Simulation summary

La$_5$Ru$_3$ (No. 2) by r2SCAN meta-GGA → resistivity times mean free path along worst axis 35.1 ×10⁻¹⁶ Ω m²
La$_3$GeC (No. 26) by r2SCAN meta-GGA → resistivity times mean free path along worst axis 33.3 ×10⁻¹⁶ Ω m²
Cu$_2$Zn$_3$Ga (No. 12) by r2SCAN meta-GGA → resistivity times mean free path along worst axis 16.2 ×10⁻¹⁶ Ω m²
MnCo$_3$Zn$_2$ (No. 65) by r2SCAN meta-GGA → resistivity times mean free path along worst axis 14.1 ×10⁻¹⁶ Ω m², spin polarisation of current 74 %
MnFe$_3$Ni$_6$ (No. 11) by r2SCAN meta-GGA → resistivity times mean free path along worst axis 14.4 ×10⁻¹⁶ Ω m², spin polarisation of current 77 %
Ca2MgPd3Sb4 (P-4m2) by r2SCAN meta-GGA → resistivity times mean free path along worst axis 61.9 ×10⁻¹⁶ Ω m²
BaPd2Al3 (Cmcm) by r2SCAN meta-GGA → resistivity times mean free path along worst axis 33.5 ×10⁻¹⁶ Ω m²
Sc$_2$Ru$_4$Al$_3$ (No. 164) by r2SCAN meta-GGA → resistivity times mean free path along worst axis 23.5 ×10⁻¹⁶ Ω m²
Hf$_4$Fe$_2$Sn$_5$ (No. 10) by r2SCAN meta-GGA → resistivity times mean free path along worst axis 34.5 ×10⁻¹⁶ Ω m²
HfAgZn11 (C2/m) by r2SCAN meta-GGA → resistivity times mean free path along worst axis 23.1 ×10⁻¹⁶ Ω m²
Ba$_6$Pd$_2$PtAg (No. 146) by r2SCAN meta-GGA → resistivity times mean free path along worst axis 45.1 ×10⁻¹⁶ Ω m²
Zr2Ta2Rh (I4/mmm) by r2SCAN meta-GGA → resistivity times mean free path along worst axis 20.7 ×10⁻¹⁶ Ω m²